Simulation summary

KAcSeS (space group R3m)
functional: DFT-HSE06
computed minimum direct energy gap: 3.68 eV
bandgap calculated with spin–orbit coupling (SOC): 3.30 eV
computed SOC-corrected minimum direct gap: 3.53 eV

Ca2La2O2S3 (space group C2/m)
functional: DFT-PBEsol
remark: doubtful: it relaxed to a cell whose proportions differ from the given one's by over 8%; without LO-TO splitting
highest Γ-point phonon frequency: 535 cm^-1

KGaSiSeS3 (space group P1)
functional: AM05
remark: doubtful: it includes the strain energy of another functional's geometry
E_form: -0.79 eV per atom

KAlTe2 (space group C2/c)
functional: DFT-r2SCAN
remark: without LO-TO splitting
highest Γ-point phonon frequency: 355 cm^-1

Zr3GeO8 (space group I-42m), Sb incorporated on the Ge sublattice
functional: r2SCAN with HSE06 band edges
trap level Et − Ev (+/-): 3.97 eV
trap depth Ec − Et (+/-): 1.75 eV

LiHgPO4 (space group P-421m)
functional: DFT-r2SCAN
electron Fröhlich coupling constant: 2.19
binding energy of the electron polaron: 109 meV
electron polaron mass: 0.64 m₀
Frohlich coupling strength for holes: 5.35
polaron binding energy for holes: 279 meV
mean polar LO phonon energy: 48 meV

tetradymite-type Bi2Te2Se (space group R-3m), +5.4% shear strain between [11-20] and [1-100]
functional: rev-vdW-DF2
lowest zone-centre optic mode frequency (negative when imaginary): 36.12 cm^-1

Rb2KNaI4 (space group P2/m)
functional: r2SCAN+rVV10
magnitude of the Na quadrupole coupling constant: 0.284 MHz
frequency of the uppermost Na NQR line: 0.142 MHz

RuAsSe (space group P21/c)
functional: DFT-HSE06
volume: 17.3 Å^3/atom

YCuSi (space group P-6m2)
functional: DFT-r2SCAN
R(450 nm): 20 %
R(550 nm): 52 %
R(633 nm): 66 %
R(650 nm): 67 %

rhombohedral KDyS2(0001)/trigonal CaZn2As2(0001) interface
functional: r2SCAN+rVV10
interface separation energy: 0.336 J m-2
shortest distance across the interface: 3.33 Å
interface dipole potential: -1.71 eV

CoFe2Se4 (space group C2/m)
functional: DFT-r2SCAN
shear elastic modulus: 16.8 GPa
Young's modulus E: 42.5 GPa
negative ratio of transverse to axial strain: 0.26
ρ_calc: 5.87 g cm⁻³
hydrostatic bulk modulus: 20.0 GPa
universal elastic anisotropy (AU): 7.1

amorphous Ge0.4Hf0.6O2 on 4H-SiC
functional: r2SCAN with hybrid band edges
remark: a learned potential made the glass; this method failed a lab check: barrier for electrons
conduction band step from 4H-SiC to Ge0.4Hf0.6O2: 0.646 eV

RbK2H2F (space group I4/mmm)
functional: DFT-HSE06
volume: 22.8 Å^3/atom

MgCu2F8 (space group I422)
functional: PET-MAD-S 1.6 (machine-learned potential)
elastic stiffness coefficient c44: 24.59 GPa
νH: 0.330

Fd-3m LaRh2(110) on C2/m AlNbO4(110)
functional: r2SCAN+rVV10
remark: this method failed a lab check: work of separation
interface separation energy: 1.69 J m-2